compound & symmetry & case & theory & remark & result \\
\hline
Hf3SiO8 & I-42m & holes & r2SCAN with spin–orbit coupling & - & peak thermoelectric power factor per relaxation time at 300 K 24 ×10¹⁰ W/(m K² s); peak thermoelectric power factor per relaxation time at 600 K 43 ×10¹⁰ W/(m K² s); peak thermoelectric power factor per relaxation time at 900 K 46 ×10¹⁰ W/(m K² s) \\
La6Si2Te3S & C2/m & - & r2SCAN+rVV10 & - & absorptive part of the interband relative permittivity at 0.5 eV 5.5; absorptive part of the interband relative permittivity at 0.75 eV 3.5; absorptive part of the interband relative permittivity at 1 eV 4.4; absorptive part of the interband relative permittivity at 1.25 eV 8.2; absorptive part of the interband relative permittivity at 1.5 eV 8.8; absorptive part of the interband relative permittivity at 2 eV 6.2 \\
HoIrSn & P-62m & - & r²SCAN & - & absorptive part of the interband relative permittivity at 3 eV 17; absorptive part of the interband relative permittivity at 5 eV 10 \\
Ca2HgO3 & P-3m1 & - & WC & doubtful & mh* (harmonic average over directions) 0.744 m_0 \\
MnNiRhZn & F-43m & - & r²SCAN & - & nearest-neighbour Mn–Ni distance 2.55 Å; nearest-neighbour Rh–Zn distance 2.55 Å \\
K5Cl4F & I4/mmm & - & r2SCAN+rVV10 & - & energy above the ground-state hull 49 meV atom⁻¹; cohesion energy 3.45 eV atom⁻¹; mass density 2.09 g/cm3 \\
Ga3AlN2P2 & Cmm2 & - & mBJ & doubtful & mh* (harmonic average over directions) 0.421 m_0 \\
Sr2MgP2 & Cmc21 & - & r2SCAN+rVV10 & without LO-TO splitting & highest-frequency Γ mode without LO–TO splitting 330 cm^-1 \\
TiSi3 & Imma & - & PET-MAD, harmonic, on a structure that the potential relaxed and DFT didn't & - & wavenumber of the lowest-lying q = 0 optical phonon computed with an ML potential (negative for an unstable mode) 12 cm^-1; maximum phonon frequency at Γ from a machine-learned interatomic potential (no NAC) 564 cm^-1; lowest cell-doubling zone-boundary phonon frequency (MLIP, imaginary modes shown as negative) 5 cm^-1; most negative phonon frequency (MLIP, 0 if no imaginary modes) 0 cm^-1; upper limit of the phonon spectrum predicted by an ML potential 564 cm^-1; ⟨ωph⟩ (ML potential) 294 cm^-1 \\
Sr3Ca5Te8 & R-3m & calculated at 300 K & r2SCAN+rVV10 & - & phononic part of the thermal conductivity 5.8 W m-1 K-1; isotope-pure lattice thermal conductivity (LTC) 5.9 W m-1 K-1; lattice thermal conductivity κL for 100 nm grains 3.7 W m-1 K-1; lattice contribution to the thermal diffusivity 4.8 mm²/s; CV 1.19 MJ/(m³ K); anharmonic linewidth/frequency (heat-capacity-weighted, %) 1.3 \\
ZrGeO3 & R-3 & - & HSE06+D3 & - & highest zone-centre vibrational wavenumber from HSE06, excluding the LO shift 687 cm^-1; fraction of the total IR intensity in the strongest line (HSE06) 37 %; IR intensity of the strongest mode (HSE06) 2301 km/mol per formula unit; HSE06 total integrated infrared absorption intensity per unit volume 82.74 km/mol per Å³ \\
CdZnSe2 & Pmn21 & - & r2SCAN+rVV10 & - & average vibrational frequency of the cadmium atoms 103 cm^-1; average vibrational frequency of the zinc atoms 141 cm^-1; average vibrational frequency of the selenium atoms 155 cm^-1 \\
SrMg2(PO4)2 & P-3 & - & r2SCAN with spin–orbit coupling & - & valence-band spin-splitting energy 0.00 meV; spin-splitting coefficient αVB 0.00 eV Å; conduction-band spin splitting 0.00 meV; conduction band spin splitting parameter αc 0.00 eV Å \\
C10H22O2 & P21/c & - & r2SCAN+rVV10 shifted to the HSE06 gap & - & n∞ 1.59; ion-clamped dielectric constant 2.51; refractive index at 589 nm 1.60; long-wavelength refractive-index anisotropy 0.015; 589 nm birefringence 0.015; V-number 74 \\
TaW5Mo2 & Pbam & - & r²SCAN & - & absolute value of the nuclear quadrupole coupling constant of molybdenum 0.362 MHz; highest nuclear quadrupole resonance frequency of molybdenum 0.103 MHz \\
Y3Mn2Sb3O14 & R-3m & (10-14) surface plane, terminated by a half-occupied layer of O, with 2 O and YMn2Sb beneath and, on the other side, terminated by a half-occupied layer of O, with 3 O beneath & r2SCAN+U & - & average surface formation energy 1.40 J m-2; depth of empty surface states below the conduction band minimum 1.08 eV; average tensile surface stress (τ11 + τ22)/2 1.5 N/m \\
cubic SiC2N4(110)/trigonal La2O2S(01-11) stack & - & - & r2SCAN+rVV10 & - & minimum interfacial distance 1.60 Å \\
monoclinic HfO2(11-1)/monoclinic La2SiO5(010) heterostructure & - & - & r2SCAN+rVV10 with HSE06 band edges & - & VBO (HfO2 relative to La2SiO5) 0.181 eV; CBO (HfO2 relative to La2SiO5) -0.396 eV \\
beta-VO(PO4) & - & - & r²SCAN & - & vibrational contribution to the free energy at 50 K 94 meV atom⁻¹; vibrational contribution to the free energy at 100 K 93 meV atom⁻¹; vibrational contribution to the free energy at 200 K 86 meV atom⁻¹; vibrational contribution to the free energy at 298 K 73 meV atom⁻¹; vibrational contribution to the free energy at 600 K 3 meV atom⁻¹; vibrational contribution to the free energy at 1000 K -141 meV atom⁻¹ \\
NiIr2 & Pnma & - & r²SCAN & - & electronic density of states N(EF) with SO coupling 1.16 per eV per atom; cohesive energy Ec including the spin-orbit interaction 5.74 eV atom⁻¹ \\
InTiF6 & P-1 & - & r2SCAN+U & - & net magnetization 0.10 T \\
Sr3CoRuO6 & C2/c & - & HSE & - & calculated smallest direct band-gap energy Eg,dir 2.22 eV \\
Fr2ThO3 & C2/m & - & r²SCAN & - & electron density-of-states effective mass 0.36 m_0; Nc at 300 K 5.5e+18 cm⁻³; energy distance from the lowest conduction band to the next 1.29 eV; hole mass 2.3 m_0; hole DOS mass mdh 5.2 m_0; Nv at 300 K 3e+20 cm⁻³ \\
SrCo3(PO4)3 & Imma & - & r2SCAN+U & - & electric field gradient Vzz at Sr 5.27 ×10²¹ V/m²; η of the EFG at Sr 0.80; absolute value of the nuclear quadrupole coupling constant of strontium 38.9 MHz; highest nuclear quadrupole resonance frequency of strontium 6.13 MHz \\